DFT results

formula  symmetry  system  method  remark  result
LaZn9Al2  I41/amd  -  DFT-r2SCAN  -  B0 88 GPa
Au10Ga2Al33N35  P3m1  -  DFT-r2SCAN  -  minimum plasma frequency over polarization directions 0.00 eV; ratio of the second-largest to the largest principal plasma energy 1; integrated solar absorptance A_sol of an optically flat surface 61 %; daylight transmittance at a film thickness of 200 nm 10 %; plasmonic quality factor −ε1/ε2 at 555 nm 0.00; R(555 nm) 9 %
Ta2VRu  Fm-3m  -  DFT-r2SCAN  -  wavelength of the reflectance dip 620 nm; reflectivity at the bottom of the spectral dip 58 %
Ca2Fe2CP2  C2/m  -  DFT-r2SCAN  -  number of electrons in occupied 3d states per Fe atom 6.9; EF-referenced center of mass of the occupied Fe 3d partial DOS -2.68 eV; number of electrons in occupied 2p states per C atom 3.5; EF-referenced center of mass of the occupied C 2p partial DOS -3.43 eV; number of electrons in occupied 3p states per P atom 4.2; EF-referenced center of mass of the occupied P 3p partial DOS -3.75 eV
Sc6FeIn2  P-62m  -  DFT-r2SCAN  -  stiffness coefficient c11 109 GPa; stiffness coefficient c12 50.5 GPa; stiffness coefficient c13 49.2 GPa; stiffness coefficient c33 99.0 GPa; stiffness coefficient c44 50.3 GPa
Mn2AlB2 MAB phase  Cmmm  -  DFT-PBEsol  -  lowest ω_opt(Γ) (< 0 if imaginary) 220.7 cm-1
ordered W0.5Mo0.5Ni7  P4/mmm  -  DFT-r2SCAN  -  Fermi-level DOS projected onto W 5d orbitals (per eV per W atom) 0.43; Fermi-level DOS projected onto Mo 4d orbitals (per eV per Mo atom) 0.79; Fermi-level DOS projected onto Ni 3d orbitals (per eV per Ni atom) 0.83
RbPaO2S  P4mm  -  DFT-r2SCAN  -  ab-plane hole mass 1.2 m₀; hole eff. mass (c direction) 1.2 m₀
SrRh2F11 (1 1 0)  I4/mcm  top layer RhF4, then F, from the bulk band edges  DFT-r2SCAN  -  surface ionization potential 6.28 eV
Y(CN2)F  Cmcm  at 600 K  DFT-r2SCAN  -  frequency ω at which the normalized cumulative κL of 100 nm grains reaches 50% 106 cm-1; frequency ω at which the normalized cumulative κL of 100 nm grains reaches 90% 270 cm-1
Ru5AuGa6  Immm  -  DFT-r2SCAN  -  CIELAB lightness 73; CIE 1976 a* coordinate -2; b* (CIELAB color) 3; C* value in CIELAB color space 3
La2PdZn4Ga3  P-4m2  -  DFT-r2SCAN  -  volume per atom 19.5 Å³ per atom
vanadium dioxide fluoride  C2/m  -  r2SCAN+U+rVV10  -  B0 37 GPa
Y4GeSbTe2  P2/m  121Sb Mössbauer spectroscopy  r2SCAN+rVV10  -  antimony isomer shift referenced to InSb 1.64 mm/s; Mössbauer quadrupole coupling of antimony -0.67 mm/s; antimony electric field gradient (Vzz) 1.53 ×10²¹ V/m²; EFG asymmetry parameter η at the Sb site 0.27
Cs3K2CuSb2  R-3m  -  r2SCAN+rVV10  -  density-of-states mass of conduction electrons 0.49 m₀; effective conduction band density of states (300 K) 8.5e+18 cm^-3; splitting between the lowest and second-lowest conduction bands 0.00 eV; hole mass 1.6 m₀; mdh* 4.5 m₀; effective DOS Nv (T = 300 K) 2.4e+20 cm^-3
BaCeI4  C2/c  -  r2SCAN+U  -  number of electrons in occupied 5p states per Ba atom 6.0; EF-referenced center of mass of the occupied Ba 5p partial DOS -15.71 eV; number of electrons in occupied 5d states per Ce atom 1.8; number of electrons in occupied 4f states per Ce atom 1.4; EF-referenced center of mass of the occupied Ce 4f partial DOS -1.01 eV; number of electrons in occupied 5p states per I atom 5.5
cobalt fluoride hydroxide  R3m  -  r2SCAN+U+rVV10  -  number of electrons in occupied 2p states per F atom 5.7; mean energy of the filled fluorine 2p states measured from the valence band edge -4.42 eV
BaTl2  Imma  -  DFT-r2SCAN  -  lowest ω_opt(Γ) (< 0 if imaginary) 23.85 cm-1
K2LiAlP2  Ibam  P vacancy  DFT-HSE06  -  (+2/+1) defect level above the top of the valence band 0.33 eV; (+2/+1) defect level below the bottom of the conduction band 2.32 eV; (+1/0) defect level above the top of the valence band 1.82 eV; (+1/0) defect level below the bottom of the conduction band 0.82 eV; (0/-1) defect level above the top of the valence band 2.58 eV; (0/-1) defect level below the bottom of the conduction band 0.07 eV
AlB3Sb3As  Pm  -  DFT-PBEsol  -  volume per atom 19.1 Å³ per atom
RbPN2  C2/c  -  DFT-r2SCAN  -  convex hull distance ΔE_hull 27 meV per atom; E_coh 4.09 eV per atom; mass density 3.37 g/cm³
SrNiC2  Amm2  -  HSE06 with spin–orbit coupling  -  300 K intrinsic carrier concentration 1.6e+15 cm^-3; 600 K intrinsic carrier concentration 7.1e+17 cm^-3; 900 K intrinsic carrier concentration 7.6e+18 cm^-3
C5H6AgClN2O4  P-1  -  r2SCAN+rVV10  -  convex hull distance ΔE_hull 631 meV per atom; E_coh 4.21 eV per atom; mass density 2.47 g/cm³
BaIn2Se4  Fddd  Mg_In, site 32h at 0.09 0.3 0.25  r2SCAN+rVV10 with HSE06 band edges  further charges may be stable  emission bandwidth at 300 K for electron capture by a center of charge 0 0.44 eV